Computed values

HSE06 hybrid DFT gives the Sn-F pair (Sn_Hf–F_i) in baddeleyite-type hafnium oxide (remark: Sn_Hf–F_i can rearrange into a lower defect) a metastable transition level above valence band (-1/-2) of 4.80 eV, a metastable transition level below conduction band (-1/-2) of 0.88 eV, a metastable transition level above valence band (-2/-3) of 4.21 eV and a metastable transition level below conduction band (-2/-3) of 1.48 eV.